trigonal Cd₂Cr₂C (space group P3̄m1, No. 164) was studied in PBEsol, where its computed band gap equals 0.00 eV.
orthorhombic Al₄AuSr (space group Cmcm, No. 63) was studied in r2SCAN, where its plasma frequency equals 4.77 eV, its rms Fermi velocity equals 8.04 ×10⁵ m/s, its resistivity times mean free path equals 18.5 ×10⁻¹⁶ Ω m², its lowest plasma frequency equals 3.43 eV, its highest plasma frequency equals 5.55 eV and its resistivity times mean free path along best axis equals 14.4 ×10⁻¹⁶ Ω m².
A two-dimensional (2D) nanosheet of monoclinic Mo₃Ti₂S₁₀ (space group Cm, No. 8) (thickness 1 layer) was studied in HSE06+D3(BJ), where its surface electron affinity equals 6.24 eV.
Within DD-r²SCANH, C14H24N2NiO15P4 (space group C2/c) (at 4 GPa) is found to have a net magnetic moment of 0.03 μB/atom.
orthorhombic CoTi₅ (space group Cmcm, No. 63) was studied in r2SCAN, where its interband ε2 (3 eV) equals 20 and its interband ε2 (5 eV) equals 7.3.
Within r²SCAN+U, orthorhombic Ti₂Mn₂CaSr₃O₁₂ (space group Cmm2, No. 35) is found to have an electron mass (along b) of 0.53 m_e, an electron mass (along a) of 0.54 m_e and an electron mass (along c) of 0.55 m_e.
Within r2SCAN, SrP2O6 (space group P21/c) is found to have a mean electron effective mass of 0.53 m_e.
Within HSE06, tetragonal Cs₂AsOF₅ (space group I4mm, No. 107) is found to have a computed band gap of 5.42 eV.
tetragonal InAg₂Au (space group P4/mmm, No. 123) was studied in HSEsol, where its computed band gap equals 0.00 eV.
cubic AuYBa₂O₆ (space group Fm3̄m, No. 225) was studied in PET-MAD-S 1.6+D3(BJ) (machine-learned potential), where its bulk modulus equals 135 GPa.
Ba2Zn2Sb2O (space group P63/mmc) was studied in AMSET without the carriers' screening of phonons (r²SCAN's bands fitted to HSE06's, with spin-orbit coupling), where its mobility of holes at 600 K by AMSET equals 66 cm²/(V s), its peak power factor with holes at 600 K by AMSET equals 7.2 μW/(cm K²), its Seebeck coefficient with 10¹⁹ holes per cm³ at 600 K by AMSET equals 230 μV/K, its peak figure of merit with holes at 600 K for an assumed lattice equals 0.27, its mobility of holes at 600 K by AMSET along the second-best axis equals 91 cm²/(V s) and its rate at which polar phonons scatter holes in the pure crystal at 600 K equals 97.2 per ps.
Within HISS, Ca2PtAu (space group P4/mmm) (remark: doubtful) is found to have a density of states within about 0.2 eV of the Fermi level of 0.310 states/eV per atom.
Within HSE06, an orthorhombic FeAs₂(010) slab (space group Pnnm, No. 58) (outermost layer As, subsurface Fe, from the bulk band edges) is found to have a surface electron affinity of 4.53 eV.
Within r2SCAN, orthorhombic RePbO₄Cl (space group Pmn2₁, No. 31) is found to have a largest Pockels coefficient of 10.9 pm/V, a largest n3r of 89.3 pm/V and a largest n3r over the permittivity along the field of 4.06 pm/V.
Within r²SCAN+rVV10, KPuSe4 (space group P4/nbm) is found to have an energy above hull of 6 meV/atom, a cohesive energy of 3.82 eV/atom, a density of 6.10 g/cm³ and a formation energy with spin-orbit coupling of -1.233 eV/atom.
Within HSE06, monoclinic Zn₂Rb₃Cs₃O₅ (space group Cm, No. 8) is found to have a computed least direct gap of 3.17 eV and a computed band gap with spin-orbit coupling of 3.04 eV.
Within PBEsol, tetragonal AuMg₂BaSi (space group I4mm, No. 107) is found to have a density of states within about 0.2 eV of the Fermi level of 0.400 states/eV per atom, a shear modulus (Hill average) of 30.75 GPa, a Young's modulus (Hill average) of 77.80 GPa, an elastic constant C11 of 99.51 GPa, an elastic constant C12 of 22.64 GPa and an elastic constant C13 of 41.51 GPa.
O_B in AlB2-type ScB₂ (1 out of 16) was studied in LDA, where its substitution energy equals -1.21 eV.
Within r2SCAN, orthorhombic Pt₄Ca₃Si₄ (space group Immm, No. 71) is found to have a formation energy of -0.97 eV/atom.
Within r²SCAN+rVV10, monoclinic AlBa₂GeP (space group P2₁/m, No. 11) (calculated at 300 K) is found to have a lattice thermal conductivity (a) of 1.4 W/(m K), a lattice thermal conductivity (b) of 3.8 W/(m K) and a lattice thermal conductivity (c) of 1.5 W/(m K).
Within r2SCAN, cubic Hf₃MgN₄ (space group Pm3̄m, No. 221) is found to have a formation energy of -1.83 eV/atom.
a-Si-Na-Zn-O (cation ratio Si:Na:Zn = 80:15:5) was studied in r²SCAN+rVV10 (remark: a learned potential made the glass; this method failed its lab check; its conductivities tend to be low), where its Allen-Feldman thermal conductivity (600 K) equals 1.05 W/(m K).
In the lab, TiO2 (phase not stated) shows a refractive index of 2.71 (average index). In the lab, TiO2 (rutile, P42/mnm) shows a size of the birefringence of 0.287 (mean value). Within HSE06, of the electrons alone, at long wavelengths, baddeleyite TiO₂ is found to have a birefringence of 0.100 and a refractive index of 2.461.
Within r²SCAN+rVV10, monoclinic CuGeSe₃ (space group C2/m, No. 12) is found to have a states at the Fermi level of 0.42 per eV per atom.